Computed values

DFT-r2SCAN predicts that calcium tellurate (Pbcn, orthorhombic) has a calculated energy band gap of 3.22 eV.

DFT-r2SCAN gives Ca2Mg2GeSi (P4mm) (remark: without LO-TO splitting) a highest optical phonon frequency at Γ of 312 cm-1.

DFT-HSE06 predicts that PdAsO₄ (Cm, monoclinic) has a magnitude of the largest Pd magnetic moment within atomic spheres of 0.55 μ_B.

r2SCAN+rVV10 gives InHg₂KS₄ (I222, orthorhombic) an E_hull of 15 meV atom⁻¹, a cohesive energy (E_coh) of 2.86 eV atom⁻¹, a density of 5.30 g/cm3 and a formation energy with SOC of -0.693 eV atom⁻¹.

DFT-r2SCAN predicts that Y₂P₄O₁₃ (C222₁, orthorhombic) has an electron Fröhlich coupling constant of 2.59, an e⁻ polaron binding energy of 181 meV, a polaronic electron mass of 0.95 m_e, a Fröhlich α (holes) of 8.04 and an average longitudinal optical (LO) phonon energy of 68 meV.

DFT-PBEsol predicts that GaAlZn₄O₇ (P6₃/mmc, hexagonal) has a calculated energy band gap of 1.18 eV.

DFT-r2SCAN predicts that TiCeN₂ (Pnma, orthorhombic) has an E_compound − E_competing phases of 35 meV atom⁻¹ and a N(EF) of 0.72 per eV per atom.

DFT-r2SCAN gives Ir₄LaCa (F4̄3m, cubic) a Drude plasma frequency of 3.18 eV, an RMS Fermi velocity of 2.56 ×10⁵ m/s and a product of electrical resistivity ρ and carrier mean free path λ of 14.1 ×10⁻¹⁶ Ω m².

HSE06 + spin-orbit coupling gives AgCa₂Si₃ (Fmmm, orthorhombic) a relaxation-time-normalized electrical conductivity of the undoped crystal at 300 K of 91 ×10¹⁸ per Ω m s, a relaxation-time-normalized electrical conductivity of the undoped crystal at 600 K of 91 ×10¹⁸ per Ω m s and a relaxation-time-normalized electrical conductivity of the undoped crystal at 900 K of 91 ×10¹⁸ per Ω m s.

DFT-r2SCAN gives PtNi₃ (Pmm2, orthorhombic) an average QTAIM charge of Ni of 0.19 e and an average QTAIM charge of Pt of -0.57 e.

HSE12 predicts that Bi₂PbSrCs₂ (P4̄m2, tetragonal) has a second-order elastic constant C33 of 20.20 GPa, a second-order elastic constant C44 of 3.28 GPa, a ν_VRH of 0.365, a speed of sound (longitudinal, polycrystalline) of 1.944 km/s, a S-wave velocity of the polycrystalline material of 0.897 km/s and an elastic Debye temperature θD of 82.85 K.

DFT-HSE06 predicts that beta-lithium nitride ([112̄0]–[11̄00] shear strain: +3%) has a calculated minimum direct energy gap of 3.365 eV, a hole effective mass mh* harmonically averaged over directions of 1.065 m_e, an E_strained − E_unstrained of 1.137 meV atom⁻¹ and a shearing stress (τ) of 1.363 GPa.

DD-RSH-CAM predicts that a Mg-on-Al antisite defect (MgAl) in magnesium thioaluminate (Pnma, orthorhombic) (Wyckoff site 4a, x = 0, y = 0, z = 0) (remark: further charges may be stable) has a (1-/0) thermodynamic transition level above the valence band edge of 0.77 eV and a (1-/0) thermodynamic transition level below the conduction band edge of 3.96 eV.

DFT-PBEsol predicts that an Ag atom occupying a Mg lattice site (AgMg) (site 1 of 3) in Mg₃K₂SiP₄ (C2, monoclinic) (1/9 substitution) has a calculated maximum bandgap in the neighbourhood of the Fermi energy of 1.114 eV and a calculated HOMO-LUMO gap of 0.000 eV.

DFT-r2SCAN gives the (001) surface of Al2S3 (I41/amd) (ending in 2 S over 2 Al) a surface energy σ of 0.29 J m-2.

DFT-PBEsol predicts that Ga5P4Sb (Imm2) (remark: doubtful) has a me* of 0.30 m_e.